compound  symmetry  method  result
La3Ir2O  C2/c, no. 15  r2SCAN meta-GGA  unit cell volume (Z = 4) 570.7 Å³
rubidium ozonide (RbO3)  P21, no. 4  r2SCAN meta-GGA  unit cell volume 140.7 Å³; number of formula units Z 2
La5ScIn2N2  I4/mmm, no. 139  r2SCAN meta-GGA  unit cell volume 511.0 Å³; number of atoms in the cell 20
Ti2YAl3O9  Cmmm, no. 65  SevenNet-l3i5 (machine-learned potential)  unit cell volume 298.4 Å³; number of atoms in the cell 30
uranium trioxide (UO3)  C2/c, no. 15  r2SCAN meta-GGA  unit cell volume (32 atoms) 427.8 Å³
ordered SrZn2Al0.5In0.5Si  C2, no. 5  DFT (PBEsol)  unit cell volume (20 atoms) 396.6 Å³; volume per atom 19.83 Å³
ScMoSbO6  P-1, no. 2  r2SCAN+rVV10  unit cell volume 227.9 Å³; number of atoms in the cell 18; volume per atom 12.66 Å³
BaAg2O2  P6/mmm, no. 191  r2SCAN+rVV10  unit cell volume 87.25 Å³; number of atoms in the cell 5; volume per atom 17.45 Å³
YbS2  Pa-3, no. 205  r2SCAN meta-GGA  unit cell volume 279.2 Å³; number of atoms in the cell 12
CuAgCdSnS2Se2  P1  AM05  unit cell volume (Z = 1) 192.3 Å³; volume per atom 24.04 Å³
LaY6MoSi8O28  P1, no. 1  r2SCAN meta-GGA  unit cell volume (Z = 1) 568.0 Å³
beta-lead dioxide  P42/mnm, no. 136  r2SCAN+U+rVV10  unit cell volume 83.70 Å³; number of atoms in the cell 6; volume per atom 13.95 Å³
Cs2BaSnBr2Cl4  I4/mmm, no. 139  rev-vdW-DF2  unit cell volume (20 atoms) 827.5 Å³; volume per atom 41.38 Å³
ordered Mg0.25Hg0.75S0.5Se0.5  R3m, no. 160  DFT (PBEsol)  unit cell volume (hexagonal axes) 506.6 Å³; number of atoms in the cell 24; volume per atom 21.11 Å³
KInAs2O7  P-1  r2SCAN meta-GGA  unit cell volume 668.8 Å³; number of atoms in the cell 44
BaPtGa  P4/nmm, no. 129  DFT (PBEsol)  unit cell volume 146.3 Å³; number of formula units Z 2; volume per atom 24.38 Å³
KYSe2  P-3m1, no. 164  DFT (PBEsol)  unit cell volume (Z = 1) 114.1 Å³
VTaRh6  P4/mmm, no. 123  r2SCAN+SOC  unit cell volume (8 atoms) 111.6 Å³
TcSb2  I4/mcm  r2SCAN meta-GGA  unit cell volume (Z = 4) 242.8 Å³; volume per atom 20.23 Å³
Pd23HgSb12Te12  R3, no. 146  r2SCAN meta-GGA  unit cell volume (hexagonal axes, Z = 3) 3102 Å³
CrIrCo2  Cmcm  PET-OMat-S (machine-learned potential)  unit cell volume (16 atoms) 186.2 Å³
CaPdAl  P4/nmm, no. 129  r2SCAN meta-GGA  unit cell volume 128.6 Å³; number of atoms in the cell 6; volume per atom 21.43 Å³
CeIrSb  P3m1, no. 156  r2SCAN meta-GGA  unit cell volume 69.66 Å³; number of atoms in the cell 3; volume per atom 23.22 Å³
FeCoPd  I4mm, no. 107  EAM (force field)  unit cell volume 75.72 Å³; number of atoms in the cell 6; volume per atom 12.62 Å³
Sn2Ge5Si  P3m1, no. 156  PBEsol+D3  unit cell volume 200.5 Å³; number of formula units Z 1
Ta2MoN3  P-6, no. 174  MACE-MPA-0 (machine-learned potential)  unit cell volume 65.73 Å³; number of formula units Z 1; volume per atom 10.95 Å³
TiRuSi  I4mm, no. 107  PET-OMat-S (machine-learned potential)  unit cell volume (Z = 2) 84.48 Å³
ordered Mg0.25Cd0.75O  Pmmm, no. 47  AM05  unit cell volume (8 atoms) 97.49 Å³
yttrium orthoaluminate (YAlO3)  R32, no. 155  DFT (PBE)  unit cell volume (hexagonal axes, Z = 6) 349.7 Å³; volume per atom 11.66 Å³
MgHgS2  R3m, no. 160  DFT (PBEsol)  unit cell volume (hexagonal axes) 286.8 Å³; number of formula units Z 3
In2AlGaN3As  Amm2  r2SCAN meta-GGA  unit cell volume (16 atoms) 255.0 Å³
CrAlSb2  Imm2, no. 44  HSE06+D3  unit cell volume 335.4 Å³; number of formula units Z 4; volume per atom 20.96 Å³